Simulation summary

sillimanite (Al2O5Si) (Pnma, no. 62) by r2SCAN → frequency of the highest phonon mode 1233 cm^-1, highest long-wavelength LO phonon frequency ωLO 1233 cm^-1, centroid of the phonon DOS 525 cm^-1, ΘD from the first moment of the phonon DOS 1007 K, largest phonon band gap 95 cm^-1, zero-point vibrational energy 97.6 meV atom⁻¹; vs observed: Debye temperature 772 K (sillimanite, from elastic constants)
Ge2Na2O7Zr (P-1, no. 2) by r2SCAN → frequency of the highest phonon mode 957 cm^-1, highest long-wavelength LO phonon frequency ωLO 957 cm^-1, centroid of the phonon DOS 359 cm^-1, ΘD from the first moment of the phonon DOS 688 K, largest phonon band gap 115 cm^-1, zero-point vibrational energy 66.7 meV atom⁻¹
BaTh(PO4)2 (C2/c) by r2SCAN → frequency of the highest phonon mode 1148 cm^-1, highest long-wavelength LO phonon frequency ωLO 1148 cm^-1, centroid of the phonon DOS 451 cm^-1, ΘD from the first moment of the phonon DOS 866 K, largest phonon band gap 300 cm^-1, zero-point vibrational energy 83.9 meV atom⁻¹
CaSc2O4 (calcium scandium oxide) (Fd-3m, no. 227) by r2SCAN → frequency of the highest phonon mode 672 cm^-1, highest long-wavelength LO phonon frequency ωLO 672 cm^-1, centroid of the phonon DOS 352 cm^-1, ΘD from the first moment of the phonon DOS 675 K, largest phonon band gap 28 cm^-1, zero-point vibrational energy 65.4 meV atom⁻¹
AuCaIn2 (Cmcm, no. 63) by r2SCAN → frequency of the highest phonon mode 184 cm^-1, centroid of the phonon DOS 109 cm^-1, ΘD from the first moment of the phonon DOS 209 K, largest phonon band gap 0 cm^-1, zero-point vibrational energy 20.3 meV atom⁻¹, constant-volume specific heat (Cv, 298 K) 0.208 J g⁻¹ K⁻¹
Ta9NbO25 (I-4) by r2SCAN → frequency of the highest phonon mode 1059 cm^-1, centroid of the phonon DOS 372 cm^-1, ΘD from the first moment of the phonon DOS 713 K, zero-point vibrational energy 69.2 meV atom⁻¹, constant-volume specific heat (Cv, 298 K) 0.310 J g⁻¹ K⁻¹
ordered BeGe0.5Si0.5As2 (I-4, no. 82) by r2SCAN → frequency of the highest phonon mode 552 cm^-1, highest long-wavelength LO phonon frequency ωLO 552 cm^-1, centroid of the phonon DOS 284 cm^-1, ΘD from the first moment of the phonon DOS 544 K, largest phonon band gap 96 cm^-1, zero-point vibrational energy 52.7 meV atom⁻¹
CaPtSn (Pnma, no. 62) by r2SCAN → frequency of the highest phonon mode 212 cm^-1, centroid of the phonon DOS 127 cm^-1, ΘD from the first moment of the phonon DOS 244 K, largest phonon band gap 0 cm^-1, zero-point vibrational energy 23.6 meV atom⁻¹, constant-volume specific heat (Cv, 298 K) 0.204 J g⁻¹ K⁻¹
Co7Fe9 (Pm-3m, no. 221) by r2SCAN → frequency of the highest phonon mode 323 cm^-1, centroid of the phonon DOS 235 cm^-1, ΘD from the first moment of the phonon DOS 451 K, largest phonon band gap 0 cm^-1, zero-point vibrational energy 43.8 meV atom⁻¹, constant-volume specific heat (Cv, 298 K) 0.390 J g⁻¹ K⁻¹
C12H12Ag2CoN8 (P-42_1c, no. 114) by r2SCAN+rVV10 → frequency of the highest phonon mode 3262 cm^-1, centroid of the phonon DOS 1035 cm^-1, ΘD from the first moment of the phonon DOS 1985 K, largest phonon band gap 1708 cm^-1, zero-point vibrational energy 192.5 meV atom⁻¹, constant-volume specific heat (Cv, 298 K) 0.651 J g⁻¹ K⁻¹
AgF6PdZn (C2/c, no. 15) by r2SCAN → frequency of the highest phonon mode 530 cm^-1, highest long-wavelength LO phonon frequency ωLO 523 cm^-1, centroid of the phonon DOS 234 cm^-1, ΘD from the first moment of the phonon DOS 449 K, largest phonon band gap 52 cm^-1, zero-point vibrational energy 43.5 meV atom⁻¹
cubic trimagnesium dinitride by r2SCAN → frequency of the highest phonon mode 678 cm^-1, highest long-wavelength LO phonon frequency ωLO 678 cm^-1, centroid of the phonon DOS 393 cm^-1, ΘD from the first moment of the phonon DOS 754 K, largest phonon band gap 0 cm^-1, zero-point vibrational energy 73.1 meV atom⁻¹